Calculated properties

[HISS] InGaAs2 [P-4m2], (100) surface, 14.5 Å film: calculated smallest direct gap = 1.458 eV [measured: Ga0.5In0.5As (alloy, F-43m): band gap 0.72 eV (polycrystal, 300 K, direct, n = 5e16 to 2.5e18 cm-3, photoconductivity)]
[r2SCAN with HSE06 band edges] ZnWO4 (zinc tungstate) [P2/c, No. 13], substitutional Al impurity at the Zn site (remark: further charges may be stable): (+1/0) donor level above the valence band = 3.91 eV, (+1/0) donor level below the conduction band = 0.47 eV
[hybrid DFT (HSE06)] Na2TlTaO4 [I-42m, No. 121]: calculated energy band gap = 4.64 eV
[DFT (r2SCAN)] CaB4S7 [Pmn21, No. 31], at 600 K: ω at 50% κph accumulation = 207 cm⁻¹, ω at 90% κph accumulation = 365 cm⁻¹
[DFT (r2SCAN)] Sc2InSn2 [P4/mbm, No. 127]: mean ε2 over 800–2500 nm (interband only, no Drude term) = 35
[r2SCAN+rVV10 and r2SCAN] CuAlTe2 (copper aluminum ditelluride) [Pm, No. 6]: largest longitudinal component of the piezoelectric stress tensor in any direction = 0.19 C/m², unsigned hydrostatic piezo coefficient dh = 0.8 pC/N, square of the maximum thickness-mode electromechanical coupling factor = 0.7 %
[DFT (r2SCAN)] tetragonal indium sulfide, at 300 K: lattice thermal conductivity = 2.3 W/(m·K), isotopically pure κph = 2.3 W/(m·K), κ_lat (grain size 100 nm) = 1.3 W/(m·K), lattice thermal diffusivity αL = 1.5 mm²/s, CV per unit volume = 1.58 MJ/(m³ K), anharmonic phonon line width in % of frequency (heat-capacity-weighted average) = 2.7
[DFT (r2SCAN)] Li8Ta7MoO24 [Cm, No. 8]: formation enthalpy = -2.74 eV per atom
[a dielectric-dependent hybrid with spin–orbit coupling] interface of BiScO3 with KTa0.25Nb0.75O3, (001) orientation, at the in-plane lattice constant of BaTiO3: valence band offset Ev(BiScO3) − Ev(KTa0.25Nb0.75O3) = 0.703 eV, calculated energy gap of BiScO3 = 3.520 eV, calculated energy gap of KTa0.25Nb0.75O3 = 3.019 eV
[r2SCAN+rVV10 shifted to the HSE06 gap] ordered ZnI0.5Br1.5 [Pmm2, No. 25]: refractive index n (λ → ∞) = 1.96, electronic dielectric constant = 3.85, optical constant n at 589 nm = 2.02, birefringence Δn at long wavelengths = 0.046, birefringence Δn at 589 nm = 0.056, Abbe number (νd) = 25
[DFT (LDA)] La2BiAs [P4/mmm, No. 123]: D(E) averaged from about 0.2 eV below to about 0.2 eV above EF = 0.109 states/eV per atom
[r2SCAN+U+rVV10] (H3O)FeMo2O8·2H2O [P1]: convex hull distance ΔE_hull = 36 meV atom⁻¹, density = 3.30 g/cm³
[DFT (PBEsol)] Ca3PbSe4 [P4/mmm]: elastic constant C13 = 17.65 GPa, elastic constant C33 = 122.0 GPa, elastic constant C44 = 21.49 GPa, Poisson's ratio νH in the Hill approximation = 0.248, polycrystalline longitudinal sound velocity = 4.328 km s⁻¹, shear sound speed (polycrystalline) = 2.504 km s⁻¹
[PBEsol+DMFT] Cu2CrSe4 [Aem2, No. 39]: largest long-lived d-shell local moment in the paramagnetic state = 1.088 μ_B, maximum short-time (τ = 0) d-shell moment = 2.212 μ_B, quasiparticle mass enhancement factor m*/mb = 2.165
[r2SCAN+U+rVV10] Mn2FeI6 [C2/m, No. 12]: nearest-neighbour bond length d(Fe–I) = 2.84 Å, nearest-neighbour bond length d(Mn–I) = 2.90 Å
[a hydrogen-like model (on r2SCAN+rVV10's band mass)] ordered Mg0.5Hg0.5SnAs2 [I-4, No. 82], substitutional Cd impurity at the As site (remark: a hydrogen-like estimate): donor level below the CBM (DD-RSH-CAM) = 0.00 eV
[r2SCAN+U] V5O12 [C2, No. 5]: TC = 23 K, TMF = 59 K, Weiss temperature = 59 K, magnon bandwidth W = 53 meV
[DFT (r2SCAN)] Pd3Au12In [P4/mmm]: mean ε2 over 800–2500 nm (interband only, no Drude term) = 29
[PBEsol+DMFT] In6TaVO8 [Pmm2, No. 25], +0.8% biaxial strain in the (001) plane: largest long-lived d-shell local moment in the paramagnetic state = 0.000 μ_B, maximum short-time (τ = 0) d-shell moment = 1.485 μ_B
[LDA (VWN)] Ti6Ga2C [P4/mmm, No. 123], +1% uniaxial strain along [001]: D(E) averaged from about 0.2 eV below to about 0.2 eV above EF = 1.055 states/eV per atom
[r2SCAN with HSE06 band edges] AgAlSeS [Cc, No. 9], substitutional N impurity at the S site, in the growth that favours it most (remark: further charges may be stable): formation energy ΔEf with the Fermi level at the center of the bandgap = 1.98 eV
[DFT (r2SCAN)] alpha-calcium fluoride, defect pair of interstitial F and a substitutional La impurity at the Ca site (remark: the host may rearrange around La_Ca–F_i(-1)): (0/-1) acceptor level above the valence band = 7.85 eV
[r2SCAN+U shifted to the HSE06 gap] KFeO2 (potassium ferrite) [Pbca, No. 61]: energy at which direct absorption first reaches 1 per micrometre = 4.74 eV, calculated E_onset − Eg = 0.00 eV, energy at which direct absorption first reaches 10 per micrometre = 4.76 eV, absorption coefficient at 589 nm from direct transitions = 0.00 per μm, theoretical maximum power conversion efficiency of a 0.5 μm thick solar cell from direct absorption = 0.0 %
[DFT (r2SCAN)] Y5Si3/Si (100), with Al segregated at the interface: interfacial energy σ = 0.25 J/m^2